Calculated properties

According to r2SCAN meta-GGA, Sr₄Si₂O₇F₂ in P2₁/c, #14 has an energy above the hull (EAH) of 0.0 meV/atom, a cohesive energy Ec of 6.02 eV per atom and a calculated density of 3.95 g cm⁻³.
According to r2SCAN meta-GGA, ordered Ba₀.₇₅Sr₀.₀₅Ca₀.₂ in P4/mmm, #123 has an energy above the hull (EAH) of 21 meV/atom, a cohesive energy Ec of 2.02 eV per atom and a calculated density of 3.16 g cm⁻³.
According to r2SCAN meta-GGA, AcCN₂I in P2₁/m, #11 has an energy above the hull (EAH) of 1 meV/atom, a cohesive energy Ec of 5.57 eV per atom, a calculated density of 6.47 g cm⁻³ and a SOC-corrected formation energy of -1.165 eV per atom.
According to r2SCAN+U, PuO₃ in Pm-3m, #221 has an energy above the hull (EAH) of 343 meV/atom and a calculated density of 7.08 g cm⁻³.
According to r2SCAN+rVV10, CdRbCsBr₄ in Ama2, #40 has an energy above the hull (EAH) of 39 meV/atom, a cohesive energy Ec of 2.87 eV per atom and a calculated density of 3.99 g cm⁻³.
According to r2SCAN meta-GGA, UBa₃Tl₂O₉ in P-3m1, #164 has an energy above the hull (EAH) of 26 meV/atom, a cohesive energy Ec of 5.20 eV per atom, a calculated density of 8.08 g cm⁻³ and a SOC-corrected formation energy of -2.452 eV per atom.
At the r2SCAN meta-GGA level, ZrMoO5 in C2/c shows an energy above the hull (EAH) of 88 meV/atom, a cohesive energy Ec of 6.35 eV per atom and a calculated density of 3.84 g cm⁻³.
According to r2SCAN+rVV10, Ba4Rh in Cmmm has an energy above the hull (EAH) of 0.0 meV/atom, a cohesive energy Ec of 3.12 eV per atom and a calculated density of 4.28 g cm⁻³.